Within MS0, LuRhH6 (space group R-3m) is found to have a volume of the conventional unit cell (hexagonal axes) of 185.7 Å³ and a number of atoms in the cell of 24.
RuNi₆Zn (space group P4/mmm) was studied in MACE-MPA-0 (machine-learned potential), where its unit cell volume (Z = 1) equals 92.93 Å³.
LaMgGe (space group I4₁md) was studied in PBE, where its conventional cell volume (12 atoms) equals 312.8 Å³.
LiZn (space group Pm-3m) was studied in LAK, where its volume of the unit cell equals 29.19 Å³ and its number of formula units Z equals 1.
Within PBEsol, Sc3Zr5Co4Si8 (space group Pm) is found to have a unit cell volume (Z = 1) of 313.2 Å³ and a volume per atom of 15.66 Å³.
Within PET-MAD-S 1.6 (machine-learned potential), BaCu₂Si (space group P6₃/mmc) is found to have a conventional cell volume (8 atoms) of 170.0 Å³.
Ni2Pt2Zn3Ge (space group P4/mmm) was studied in r²SCAN, where its cell volume equals 104.6 Å³ and its number of atoms in the cell equals 8.
VZrCN (space group P4mm) was studied in r²SCAN, where its cell volume (Z = 2) equals 87.26 Å³ and its volume per atom equals 10.91 Å³.
Within r2SCAN+rVV10, TiTaC₂ (space group P3̄m1) is found to have a volume of the conventional unit cell (Z = 3) of 127.7 Å³ and a volume per atom of 10.64 Å³.
Y₂GaSi₂ (space group Immm) was studied in optB88-vdW, where its unit cell volume equals 206.1 Å³, its number of atoms in the cell equals 10 and its volume per atom equals 20.61 Å³.
Zr4Ta2NiGe2 (space group Amm2) was studied in r²SCAN, where its unit-cell volume equals 332.2 Å³ and its number of atoms in the cell equals 18.
V₂Co₂Ir (space group P4/mbm) was studied in r²SCAN, where its cell volume equals 120.9 Å³, its number of formula units Z equals 2 and its volume per atom equals 12.09 Å³.